PET-MAD-S 1.6 (machine-learned potential) run on SnGeSi (space group P3m1) finished: conventional cell volume (6 atoms) = 155.1 Å³
PBEsol run on CdHg5S2Se4 (space group #1) finished: unit cell volume (Z = 1) = 330.0 Å³
PBE run on V2CoB2 (space group Cmmm) finished: unit cell volume = 95.10 Å³, number of formula units Z = 2
MACE-MPA-0 (machine-learned potential) run on Li2In2STe3 (space group C2) finished: unit cell volume = 491.1 Å³, number of atoms in the cell = 16, volume per atom = 30.70 Å³
r2SCAN run on Ag3PbGe2Si2P6 (space group #42) finished: cell volume V = 2253 Å³, number of atoms in the cell = 112, volume per atom = 20.12 Å³
r2SCAN run on SrTi3Ag5 (space group #51) finished: volume of the conventional unit cell = 1443 Å³, number of formula units Z = 8, volume per atom = 20.04 Å³
rVV10 run on α-PbO (space group P4/nmm) finished: volume of the unit cell = 82.28 Å³, number of formula units Z = 2
SCAN run on Hf2TaAl (space group #123) finished: conventional cell volume = 74.91 Å³, number of atoms in the cell = 4
r²SCAN+U run on Mg7Ni2Mn7O16 (space group #111) finished: volume of the conventional unit cell = 321.3 Å³, number of formula units Z = 1
PBEsol run on ScAu2Mg (space group #225) finished: volume of the conventional unit cell (16 atoms) = 288.1 Å³
PBE run on MnFePd6 (space group #123) finished: unit cell volume (Z = 1) = 118.9 Å³, volume per atom = 14.86 Å³
r²SCAN+U run on Cu3RuF8 (space group #4) finished: unit cell volume = 297.6 Å³, number of formula units Z = 2
r2SCAN run on Ni2FeTe2 (space group #11) finished: volume of the unit cell (Z = 2) = 185.7 Å³
HSE06 run on Y2CrN (space group #12) finished: volume of the conventional unit cell (8 atoms) = 166.7 Å³
r²SCAN+rVV10 run on Cs3GdF6 (space group #206) finished: unit-cell volume = 2046 Å³, number of atoms in the cell = 80
HSE06 run on Ag10InSn (space group #12) finished: cell volume = 443.9 Å³, number of formula units Z = 2
vdW-DF-cx run on InBN2 (space group P3m1) finished: unit cell volume = 41.88 Å³, number of formula units Z = 1
PET-OMAD-S (machine-learned potential) run on Pb2Ge3 (space group #74) finished: unit cell volume (20 atoms) = 595.2 Å³
r2SCAN run on Zn2Ga7P9 (space group #44) finished: unit-cell volume (Z = 2) = 724.0 Å³
r2SCAN run on MoPtPdNi (space group #99) finished: unit-cell volume = 55.89 Å³, number of atoms in the cell = 4
r²SCAN+U run on Cs2NiO2 (space group #139) finished: unit cell volume (Z = 2) = 262.9 Å³
PBEsol run on TiGeO4 (space group Cmmm) finished: volume of the unit cell = 121.1 Å³, number of formula units Z = 2, volume per atom = 10.10 Å³
r2SCAN run on SrAl4O7 (space group #15) finished: conventional cell volume (48 atoms) = 627.8 Å³
HSE06 run on EuZnGeS4 (space group #70) finished: unit cell volume (224 atoms) = 5277 Å³
r²SCAN+rVV10 run on Tl3PaS4 (space group Cmmm) finished: cell volume V (16 atoms) = 450.7 Å³
TM run on PdB4 (space group #166) finished: unit cell volume (hexagonal axes, 15 atoms) = 121.0 Å³
CHGNet 0.3.0 (machine-learned potential) run on MgZnO2 (space group #123) finished: unit cell volume = 39.59 Å³, number of formula units Z = 1, volume per atom = 9.897 Å³
SevenNet-0+D3(BJ) (machine-learned potential) run on MoSeTe (space group #160) finished: volume of the conventional unit cell (hexagonal axes, Z = 3) = 201.4 Å³
r2SCAN run on CsZr2Sn2Te2 (space group #139) finished: volume of the conventional unit cell (Z = 2) = 412.4 Å³, volume per atom = 29.46 Å³
PBEsol run on Rh4NiPtAl6 (space group #139) finished: cell volume V (Z = 2) = 315.6 Å³
r²SCAN+D4 run on BiAsO4 (space group I41/a) finished: cell volume V (24 atoms) = 301.2 Å³, volume per atom = 12.55 Å³
r²SCAN+rVV10 run on PbSnCl4 (space group #14) finished: unit cell volume (12 atoms) = 344.6 Å³